Calculated properties

CoInGaO4 (Imma); r2SCAN+U; 4s orbital population per Ga atom (occupied states) 0.5; band center ε_4s − E_VBM of occupied Ga states -6.35 eV; 4p orbital population per Ga atom (occupied states) 0.7; band center ε_4p − E_VBM of occupied Ga states -4.16 eV; 2p orbital population per O atom (occupied states) 5.0; band center ε_2p − E_VBM of occupied O states -3.13 eV
Ti4NbIr5 (P4/mmm); DFT-r2SCAN; Im ε_inter at ħω = 3 eV 24; Im ε_inter at ħω = 5 eV 15
AgZn3GaS5 (P1); DFT-r2SCAN; elastic stiffness constant C24 0.2 GPa; elastic stiffness constant C25 0.0 GPa; elastic stiffness constant C26 -0.5 GPa; elastic stiffness constant C34 0.0 GPa; elastic stiffness constant C35 -0.1 GPa; elastic stiffness constant C36 0.0 GPa
Ti5Rh6Ge (P2/m); DFT-r2SCAN; 4p orbital population per Ge atom (occupied states) 3.0; barycentre of the filled part of the Ge 4p band referenced to the Fermi energy -4.52 eV
SbNO2F6 (Cmmm), at 2 GPa; HSE06+BSE; binding energy of the first direct exciton 3.192 eV; excitation energy of the lowest-lying bright excitonic state 4.527 eV; R(589 nm) 4.754 %; refractive index at a wavelength of 589 nm 1.558
Ta2NbAu2 (I4/mmm); DFT-r2SCAN; Nb quadrupolar coupling constant CQ (absolute value) 54.3 MHz; highest NQR transition frequency for Nb 9.04 MHz
Cr22VReO72 (Pm); DFT-HSE06; computed band gap including spin-orbit coupling 1.59 eV
CsLa2CuS4 (Cmcm); r2SCAN+rVV10; minimum copper–sulfur bond distance d_min 2.34 Å; minimum lanthanum–sulfur bond distance d_min 2.80 Å; minimum cesium–sulfur bond distance d_min 3.43 Å